Computed values

Compound & Symmetry & Theory & Splitting of the top two valence bands [eV] \\
\hline
Y$_{2}$O$_{2}$(CO$_{3}$) & No. 63 & r2SCAN & 0.12 \\
CdInPS & No. 160 & r²SCAN+rVV10 & 0.00 \\
BaSnO3 & R-3m & r2SCAN & 0.01 \\
CsKCl6 & P2/m & r²SCAN+rVV10 & 0.01 \\
rhombohedral NdOF & - & r2SCAN & 0.49 \\
cesium potassium iodide (Cs$_{3}$KI$_{4}$) & No. 65 & r²SCAN+rVV10 & 0.00 \\
apatite-type Sr$_{5}$V$_{3}$O$_{12}$Br & - & r2SCAN & 0.00 \\
cesium silver lutetium fluoride (Cs$_{2}$AgLuF$_{6}$) & No. 225 & r2SCAN & 0.00 \\
C$_{7}$H$_{4}$N$_{4}$S & No. 14 & r²SCAN+rVV10 & 0.04 \\
sodium lithium hafnium chloride (NaLiHfCl$_{6}$) & No. 163 & r²SCAN+rVV10 & 0.00 \\
NaYMgWO$_{6}$ & No. 4 & r2SCAN & 0.00 \\
potassium thallium tantalum selenide (KTl$_{2}$TaSe$_{4}$) & No. 121 & r²SCAN+rVV10 & 0.26 \\
potassium erbium chloride (KErCl$_{4}$) & No. 15 & r²SCAN+rVV10 & 0.00 \\
C$_{4}$H$_{3}$N$_{3}$O & No. 33 & r²SCAN+rVV10 & 0.00 \\
barium lanthanum tungsten oxide (BaLa$_{2}$WO$_{7}$) & No. 14 & r2SCAN & 0.00 \\
thallium lanthanum oxide (Tl$_{3}$LaO$_{6}$) & No. 11 & r2SCAN & 0.00 \\
Rb2LiLuF6 & Fm-3m & r2SCAN & 0.00 \\
barium mercury oxide (BaHgO$_{2}$) & No. 182 & r2SCAN & 0.00 \\
NdZnAsO & P4/nmm & r2SCAN & 0.00 \\
lanthanum yttrium telluride (La$_{3}$YTe$_{6}$) & No. 58 & r²SCAN+rVV10 & 0.08 \\
potassium sodium indium chloride (KNa$_{2}$InCl$_{6}$) & No. 146 & r²SCAN+rVV10 & 0.00 \\
rubidium protactinium oxide (RbPaO$_{3}$) & No. 221 & r2SCAN & 0.00 \\
strontium erbium indium chloride (SrErInCl$_{6}$) & No. 163 & r²SCAN+rVV10 & 0.34 \\
RbCdAsCl6 & P312 & r²SCAN+rVV10 & 0.64 \\